First-principles data

Hf2W3Si4 (P21/c) by DFT (r2SCAN) => states at Fermi level with spin-orbit coupling 0.51 per eV per atom, cohesive energy with spin-orbit coupling 6.43 eV/atom
SnAl<sub>5</sub>CaBa<sub>4</sub> (P-6m2, no. 187) by DFT (r2SCAN) => states at Fermi level with spin-orbit coupling 0.22 per eV per atom
Ca2Pd2Au (Immm) by DFT (r2SCAN) => states at Fermi level with spin-orbit coupling 0.31 per eV per atom
Li3InSb2 (Ibam) by DFT (r2SCAN) => states at Fermi level with spin-orbit coupling 0.04 per eV per atom
K3Sc3CrTe8 (R-3m) by r2SCAN+rVV10 => states at Fermi level with spin-orbit coupling 0.20 per eV per atom
Pt<sub>3</sub>Ru (P4/mmm, no. 123) by DFT (r2SCAN) => states at Fermi level with spin-orbit coupling 1.19 per eV per atom, cohesive energy with spin-orbit coupling 5.40 eV/atom
Zn<sub>2</sub>AuTa (P4/mmm, no. 123) by DFT (r2SCAN) => states at Fermi level with spin-orbit coupling 0.28 per eV per atom
GaAuCu<sub>2</sub>Sc<sub>4</sub> (R-3m, no. 166) by DFT (r2SCAN) => states at Fermi level with spin-orbit coupling 0.61 per eV per atom
La3ScSb4 (P2/c) by r2SCAN+rVV10 => states at Fermi level with spin-orbit coupling 0.10 per eV per atom
In<sub>4</sub>IrY<sub>5</sub> (P4/mmm, no. 123) by DFT (r2SCAN) => states at Fermi level with spin-orbit coupling 0.46 per eV per atom
NbTa<sub>5</sub>C<sub>6</sub> (C2/m, no. 12) by DFT (r2SCAN) => states at Fermi level with spin-orbit coupling 0.28 per eV per atom, cohesive energy with spin-orbit coupling 8.14 eV/atom
LaAuAl4 (Cmcm) by DFT (r2SCAN) => states at Fermi level with spin-orbit coupling 0.26 per eV per atom
TaNbW2 (F-43m) by DFT (r2SCAN) => states at Fermi level with spin-orbit coupling 0.76 per eV per atom, cohesive energy with spin-orbit coupling 7.32 eV/atom
SnPdCoTi (F-43m, no. 216) by DFT (r2SCAN) => states at Fermi level with spin-orbit coupling 0.50 per eV per atom
SrPt3Ge2 (P6/mmm) by DFT (r2SCAN) => states at Fermi level with spin-orbit coupling 0.65 per eV per atom
Pt<sub>4</sub>IrMg<sub>5</sub> (P4/mmm, no. 123) by DFT (r2SCAN) => states at Fermi level with spin-orbit coupling 0.31 per eV per atom, cohesive energy with spin-orbit coupling 4.30 eV/atom